Computed values

C$_{14}$H$_{10}$ClNO$_2$ (Cc); r2SCAN+rVV10; hole effective mass at 6° from [10$\bar{1}$]: 12 m0